{"formula": "Co4Ir3", "sg": "Immm, #71", "xc": "r2SCAN", "d(log moment)/d(log volume)": 1.45, "bulk modulus of elasticity [GPa]": 213}
{"formula": "PdIn", "sg": "Pm-3m, #221", "case": "(111) biaxial strain, ε = -3%", "xc": "PBEsol", "V/N [Å3/atom]": 16.7}